Calculated properties

CsRbAuF6 in Cm
functional: r2SCAN
main component Vzz of the EFG tensor at Cs: -1.71 ×10²¹ V/m²
asymmetry parameter of the electric field gradient at Cs: 0.19
unsigned quadrupole coupling constant (QCC) of Cs: 0.142 MHz
frequency of the uppermost Cs NQR line: 0.030 MHz
main component Vzz of the EFG tensor at Rb: 0.85 ×10²¹ V/m²
asymmetry parameter of the electric field gradient at Rb: 0.01

Ba4CuZn3 in Pmm2
functional: r2SCAN
main component Vzz of the EFG tensor at Cu: -2.55 ×10²¹ V/m²
asymmetry parameter of the electric field gradient at Cu: 0.00
unsigned quadrupole coupling constant (QCC) of Cu: 13.6 MHz
frequency of the uppermost Cu NQR line: 6.79 MHz

Na3YSc2S6 in C2/m
functional: r2SCAN
main component Vzz of the EFG tensor at Y: 2.04 ×10²¹ V/m²
asymmetry parameter of the electric field gradient at Y: 0.10
main component Vzz of the EFG tensor at Sc: 0.21 ×10²¹ V/m²
asymmetry parameter of the electric field gradient at Sc: 0.30
unsigned quadrupole coupling constant (QCC) of Sc: 1.13 MHz
frequency of the uppermost Sc NQR line: 0.240 MHz

V3W3Sn2 in R32
functional: r2SCAN
main component Vzz of the EFG tensor at Sn: 1.37 ×10²¹ V/m²
asymmetry parameter of the electric field gradient at Sn: 0.00

HfTiNi2Cu2Al2 in P-4m2
functional: r2SCAN
main component Vzz of the EFG tensor at Hf: -3.27 ×10²¹ V/m²
asymmetry parameter of the electric field gradient at Hf: 0.00
unsigned quadrupole coupling constant (QCC) of Hf: 266 MHz
frequency of the uppermost Hf NQR line: 57.0 MHz
main component Vzz of the EFG tensor at Ti: 0.86 ×10²¹ V/m²
asymmetry parameter of the electric field gradient at Ti: 0.00

Ba4PdTeI2 in P2/m
functional: r²SCAN+rVV10
main component Vzz of the EFG tensor at Te: 3.12 ×10²¹ V/m²
asymmetry parameter of the electric field gradient at Te: 0.52

Ca6N3I2Br in P-3m1
functional: r2SCAN
main component Vzz of the EFG tensor at I: 24.9 ×10²¹ V/m²
asymmetry parameter of the electric field gradient at I: 0.00
unsigned quadrupole coupling constant (QCC) of I: 414 MHz
frequency of the uppermost I NQR line: 124 MHz
main component Vzz of the EFG tensor at Br: 8.17 ×10²¹ V/m²
asymmetry parameter of the electric field gradient at Br: 0.00

C13H12F3IN2 in P-1
functional: r²SCAN+rVV10
main component Vzz of the EFG tensor at I: 124 ×10²¹ V/m²
asymmetry parameter of the electric field gradient at I: 0.10
unsigned quadrupole coupling constant (QCC) of I: 2069 MHz
frequency of the uppermost I NQR line: 620 MHz

Zr5Si2Te2 in Cmce
functional: r2SCAN
main component Vzz of the EFG tensor at Si: 1.90 ×10²¹ V/m²
asymmetry parameter of the electric field gradient at Si: 0.17
main component Vzz of the EFG tensor at Te: 8.57 ×10²¹ V/m²
asymmetry parameter of the electric field gradient at Te: 0.79

gold(I) sulfide (Au2S) in P4/nmm
functional: r²SCAN+rVV10
main component Vzz of the EFG tensor at S: -1.53 ×10²¹ V/m²
asymmetry parameter of the electric field gradient at S: 0.00
unsigned quadrupole coupling constant (QCC) of S: 2.57 MHz
frequency of the uppermost S NQR line: 1.29 MHz

Mn2Co2NiPtGa2 in P-4m2
functional: r2SCAN
main component Vzz of the EFG tensor at Mn: 1.24 ×10²¹ V/m²
asymmetry parameter of the electric field gradient at Mn: 0.76
unsigned quadrupole coupling constant (QCC) of Mn: 9.91 MHz
frequency of the uppermost Mn NQR line: 2.72 MHz
main component Vzz of the EFG tensor at Ni: -0.23 ×10²¹ V/m²
asymmetry parameter of the electric field gradient at Ni: 0.00

MgP4O6Cl10 in P-1
functional: r²SCAN+rVV10
main component Vzz of the EFG tensor at Mg: -0.59 ×10²¹ V/m²
asymmetry parameter of the electric field gradient at Mg: 0.57
unsigned quadrupole coupling constant (QCC) of Mg: 2.82 MHz
frequency of the uppermost Mg NQR line: 0.800 MHz

NiV2S4 in Fd-3m
functional: r2SCAN
main component Vzz of the EFG tensor at Ni: 0.00 ×10²¹ V/m²
main component Vzz of the EFG tensor at V: 1.30 ×10²¹ V/m²
asymmetry parameter of the electric field gradient at V: 0.00
unsigned quadrupole coupling constant (QCC) of V: 1.63 MHz
frequency of the uppermost V NQR line: 0.349 MHz
main component Vzz of the EFG tensor at S: 1.78 ×10²¹ V/m²

LaGeS3 in Pna21
functional: r2SCAN
main component Vzz of the EFG tensor at La: 7.59 ×10²¹ V/m²
asymmetry parameter of the electric field gradient at La: 0.74
unsigned quadrupole coupling constant (QCC) of La: 37.8 MHz
frequency of the uppermost La NQR line: 7.62 MHz
main component Vzz of the EFG tensor at Ge: 4.77 ×10²¹ V/m²
asymmetry parameter of the electric field gradient at Ge: 0.88

La2BiRhO6 in P21/c
functional: r2SCAN
main component Vzz of the EFG tensor at La: -14.1 ×10²¹ V/m²
asymmetry parameter of the electric field gradient at La: 0.48
unsigned quadrupole coupling constant (QCC) of La: 70.4 MHz
frequency of the uppermost La NQR line: 14.7 MHz
main component Vzz of the EFG tensor at Bi: 6.52 ×10²¹ V/m²
asymmetry parameter of the electric field gradient at Bi: 0.99

Ni2PdPt3 in P4/mmm
functional: r2SCAN
main component Vzz of the EFG tensor at Ni: 3.08 ×10²¹ V/m²
asymmetry parameter of the electric field gradient at Ni: 0.00
unsigned quadrupole coupling constant (QCC) of Ni: 12.1 MHz
frequency of the uppermost Ni NQR line: 6.04 MHz
main component Vzz of the EFG tensor at Pd: 0.26 ×10²¹ V/m²
asymmetry parameter of the electric field gradient at Pd: 0.00

CuCoSiS4 in Imma
functional: r2SCAN
main component Vzz of the EFG tensor at Cu: 0.63 ×10²¹ V/m²
asymmetry parameter of the electric field gradient at Cu: 0.83
unsigned quadrupole coupling constant (QCC) of Cu: 3.33 MHz
frequency of the uppermost Cu NQR line: 1.85 MHz
main component Vzz of the EFG tensor at Co: 1.18 ×10²¹ V/m²
asymmetry parameter of the electric field gradient at Co: 0.65

V4AlSiC2 in P-6m2
functional: r2SCAN
main component Vzz of the EFG tensor at Al: -3.44 ×10²¹ V/m²
asymmetry parameter of the electric field gradient at Al: 0.00
unsigned quadrupole coupling constant (QCC) of Al: 12.2 MHz
frequency of the uppermost Al NQR line: 3.66 MHz
main component Vzz of the EFG tensor at Si: -7.10 ×10²¹ V/m²
asymmetry parameter of the electric field gradient at Si: 0.00

Pd2Cu in I4/mmm
functional: r2SCAN
main component Vzz of the EFG tensor at Pd: -1.95 ×10²¹ V/m²
asymmetry parameter of the electric field gradient at Pd: 0.00
unsigned quadrupole coupling constant (QCC) of Pd: 31.1 MHz
frequency of the uppermost Pd NQR line: 9.33 MHz
main component Vzz of the EFG tensor at Cu: -0.75 ×10²¹ V/m²
asymmetry parameter of the electric field gradient at Cu: 0.00

Y2Co2GeSiC in Cm
functional: r2SCAN
main component Vzz of the EFG tensor at C: -2.90 ×10²¹ V/m²
asymmetry parameter of the electric field gradient at C: 0.48

CdIn4As4Se in R3m
functional: r²SCAN+rVV10
main component Vzz of the EFG tensor at Cd: -7.81 ×10²¹ V/m²
asymmetry parameter of the electric field gradient at Cd: 0.00
main component Vzz of the EFG tensor at Se: 9.18 ×10²¹ V/m²
asymmetry parameter of the electric field gradient at Se: 0.00

Sr3Rh4Si4 in I-43m
functional: r2SCAN
main component Vzz of the EFG tensor at Si: -3.99 ×10²¹ V/m²
asymmetry parameter of the electric field gradient at Si: 0.00

Co3PdSb12 in R-3
functional: r2SCAN
main component Vzz of the EFG tensor at Co: -1.82 ×10²¹ V/m²
asymmetry parameter of the electric field gradient at Co: 0.62
unsigned quadrupole coupling constant (QCC) of Co: 18.5 MHz
frequency of the uppermost Co NQR line: 3.80 MHz
main component Vzz of the EFG tensor at Pd: -1.98 ×10²¹ V/m²
asymmetry parameter of the electric field gradient at Pd: 0.00

WMo3Te6Se2 in P3m1
functional: r²SCAN+rVV10
main component Vzz of the EFG tensor at W: -17.4 ×10²¹ V/m²
asymmetry parameter of the electric field gradient at W: 0.00

matlockite-type BaClF in P4/nmm
functional: r2SCAN
main component Vzz of the EFG tensor at Ba: 0.72 ×10²¹ V/m²
asymmetry parameter of the electric field gradient at Ba: 0.00
unsigned quadrupole coupling constant (QCC) of Ba: 4.12 MHz
frequency of the uppermost Ba NQR line: 2.06 MHz
main component Vzz of the EFG tensor at Cl: -1.25 ×10²¹ V/m²
asymmetry parameter of the electric field gradient at Cl: 0.00

Ba3FeSn2O9 in P-3m1
functional: r²SCAN+U
main component Vzz of the EFG tensor at Fe: 0.38 ×10²¹ V/m²
asymmetry parameter of the electric field gradient at Fe: 0.00
main component Vzz of the EFG tensor at Sn: -0.89 ×10²¹ V/m²
asymmetry parameter of the electric field gradient at Sn: 0.00

Ca12AuZn6 in Im-3
functional: r2SCAN
main component Vzz of the EFG tensor at Au: 0.00 ×10²¹ V/m²

Y4AgSeS2 in P2/m
functional: r2SCAN
main component Vzz of the EFG tensor at Ag: -5.86 ×10²¹ V/m²
asymmetry parameter of the electric field gradient at Ag: 0.43
main component Vzz of the EFG tensor at Se: 3.19 ×10²¹ V/m²
asymmetry parameter of the electric field gradient at Se: 0.51

Rb5Au2OCl in Immm
functional: r²SCAN+rVV10
main component Vzz of the EFG tensor at O: -2.69 ×10²¹ V/m²
asymmetry parameter of the electric field gradient at O: 0.01
unsigned quadrupole coupling constant (QCC) of O: 1.66 MHz
frequency of the uppermost O NQR line: 0.499 MHz
main component Vzz of the EFG tensor at Cl: 1.54 ×10²¹ V/m²
asymmetry parameter of the electric field gradient at Cl: 0.21

Sr2ScPt3Ge4 in P-4m2
functional: r2SCAN
main component Vzz of the EFG tensor at Sr: 2.62 ×10²¹ V/m²
asymmetry parameter of the electric field gradient at Sr: 0.22
unsigned quadrupole coupling constant (QCC) of Sr: 19.3 MHz
frequency of the uppermost Sr NQR line: 3.21 MHz
main component Vzz of the EFG tensor at Sc: 0.91 ×10²¹ V/m²
asymmetry parameter of the electric field gradient at Sc: 0.00

Ba2YAg3Bi4 in P-4m2
functional: r²SCAN+rVV10
main component Vzz of the EFG tensor at Ba: -0.71 ×10²¹ V/m²
asymmetry parameter of the electric field gradient at Ba: 0.20
unsigned quadrupole coupling constant (QCC) of Ba: 4.06 MHz
frequency of the uppermost Ba NQR line: 2.05 MHz
main component Vzz of the EFG tensor at Y: 0.45 ×10²¹ V/m²
asymmetry parameter of the electric field gradient at Y: 0.00

LiCa2ScTe4 in P2/m
functional: r²SCAN+rVV10
main component Vzz of the EFG tensor at Li: 0.023 ×10²¹ V/m²
asymmetry parameter of the electric field gradient at Li: 0.16
unsigned quadrupole coupling constant (QCC) of Li: 0.023 MHz
frequency of the uppermost Li NQR line: 0.011 MHz
main component Vzz of the EFG tensor at Sc: -1.82 ×10²¹ V/m²
asymmetry parameter of the electric field gradient at Sc: 0.07